Calculated properties

At the r2SCAN+rVV10 level, C18H32CuN2O16 in P-1, triclinic shows an electron occupation of the 2p subshell per carbon atom of 2.5, an occupied C 2p band center relative to the valence band maximum of -5.74 eV, an electron occupation of the 2p subshell per oxygen atom of 4.9 and an occupied O 2p band center relative to the valence band maximum of -4.06 eV. At the r2SCAN+U level, Sr3TiMo2O9 in C2 shows an electron occupation of the 3d subshell per titanium atom of 2.0, an occupied Ti 3d band center relative to the valence band maximum of -4.93 eV, an electron occupation of the 4d subshell per molybdenum atom of 3.8, an occupied Mo 4d band center relative to the valence band maximum of -4.40 eV, an electron occupation of the 2p subshell per oxygen atom of 5.1 and an occupied O 2p band center relative to the valence band maximum of -4.16 eV. At the r²SCAN level, Ca4PtSn3 in Pmm2, orthorhombic shows an electron occupation of the 5d subshell per platinum atom of 9.4, an occupied Pt 5d band center relative to the Fermi level of -3.02 eV, an electron occupation of the 5s subshell per tin atom of 1.6, an occupied Sn 5s band center relative to the Fermi level of -7.49 eV, an electron occupation of the 5p subshell per tin atom of 3.6 and an occupied Sn 5p band center relative to the Fermi level of -2.26 eV. At the r2SCAN+U level, K2NiTeO6 in R3, rhombohedral shows an electron occupation of the 5p subshell per tellurium atom of 1.2, an occupied Te 5p band center relative to the valence band maximum of -4.74 eV, an electron occupation of the 2p subshell per oxygen atom of 5.0 and an occupied O 2p band center relative to the valence band maximum of -2.04 eV. At the r2SCAN+U level, RbCrMo2O8 in P-3m1 shows an electron occupation of the 2p subshell per oxygen atom of 4.8 and an occupied O 2p band center relative to the valence band maximum of -2.85 eV. At the r²SCAN level, Ca3MgPt3 in Cmcm shows an electron occupation of the 5d subshell per platinum atom of 9.4 and an occupied Pt 5d band center relative to the Fermi level of -3.12 eV. According to r2SCAN+U+rVV10, MgMnI4 in R-3m, rhombohedral has an electron occupation of the 3d subshell per manganese atom of 5.2, an occupied Mn 3d band center relative to the valence band maximum of -3.92 eV, an electron occupation of the 5p subshell per iodine atom of 5.6 and an occupied I 5p band center relative to the valence band maximum of -2.00 eV. According to r2SCAN+rVV10, Ba2CdBiSb in Cmc21, orthorhombic has an electron occupation of the 6p subshell per bismuth atom of 4.8, an occupied Bi 6p band center relative to the valence band maximum of -1.37 eV, an electron occupation of the 5s subshell per antimony atom of 1.8, an occupied Sb 5s band center relative to the valence band maximum of -8.60 eV, an electron occupation of the 5p subshell per antimony atom of 4.8 and an occupied Sb 5p band center relative to the valence band maximum of -1.60 eV. At the r²SCAN level, Nb2Rh2In in P4/mbm, tetragonal shows an electron occupation of the 5p subshell per indium atom of 2.2 and an occupied In 5p band center relative to the Fermi level of -3.40 eV. According to r²SCAN, Ta4Ru5Ge in P4/mmm, tetragonal has an electron occupation of the 4p subshell per germanium atom of 2.7 and an occupied Ge 4p band center relative to the Fermi level of -5.10 eV. At the r²SCAN level, LaYMg14 in Amm2, orthorhombic shows an electron occupation of the 5d subshell per lanthanum atom of 3.6, an occupied La 5d band center relative to the Fermi level of -1.21 eV, an electron occupation of the 4f subshell per lanthanum atom of 0.1, an occupied La 4f band center relative to the Fermi level of -0.85 eV, an electron occupation of the 4d subshell per yttrium atom of 2.7 and an occupied Y 4d band center relative to the Fermi level of -1.20 eV. According to r²SCAN, Ta3CrAl2C in Fd-3m, cubic has an electron occupation of the 2p subshell per carbon atom of 3.3 and an occupied C 2p band center relative to the Fermi level of -4.44 eV.